crystal, symmetry, functional, result
HO₃PSn, #9, r2SCAN+rVV10 shifted to the HSE06 gap, index of refraction at 52° to the a-axis for a wavelength of 589 nm 1.89; refractive index n along [010] at λ = 589 nm 1.94; n(589 nm) at 19° from c 1.95
IrO₇P₂, #2, r2SCAN shifted to the HSE06 gap, 589 nm refractive index along an indicatrix axis inclined at 49° to b 0.84; n(589 nm) at 34° from c 1.39; index of refraction at 19° to the a-axis for a wavelength of 589 nm 2.37
copper aluminum telluride CuAl₅Te₈, #111, r2SCAN+rVV10 shifted to the HSE06 gap, ordinary-ray index of refraction at a wavelength of 589 nm 3.06; n_c(589 nm) 3.19
calcium silver chloride Ca₅AgCl₁₂, #12, r2SCAN+rVV10 shifted to the HSE06 gap, n(589 nm) at 32° from c 1.71; index of refraction at 45° to the a-axis for a wavelength of 589 nm 1.89; refractive index n along [010] at λ = 589 nm 2.07
barium indium oxide Ba₂In₂O₅, #123, r2SCAN shifted to the HSE06 gap, ordinary-ray index of refraction at a wavelength of 589 nm 2.20; n_c(589 nm) 2.06
bismuth zirconium oxide Bi₂ZrO₅, #62, r2SCAN shifted to the HSE06 gap, RI at 589 nm (along a) 2.71; refractive index n along [010] at λ = 589 nm 2.71; n_c(589 nm) 2.55
aluminum vanadium bromide Al₂VBr₈, #12, r2SCAN+U+rVV10 shifted to the HSE06 gap, refractive index n along [010] at λ = 589 nm 1.81; index of refraction at 39° to the a-axis for a wavelength of 589 nm 1.86; n(589 nm) at 36° from c 1.87
ClCu₂HgI₃, #8, r2SCAN+rVV10 shifted to the HSE06 gap, index of refraction at 33° to the a-axis for a wavelength of 589 nm 2.31; refractive index n along [010] at λ = 589 nm 2.73; n(589 nm) at 29° from c 2.94